According to GGA-PBEsol, TaNi6Ga in No. 187 has a ΔH_f of -0.32 eV/atom.
At the r2SCAN+rVV10 level, AgCuCl6 in No. 2 shows a ΔH_f of -0.51 eV/atom.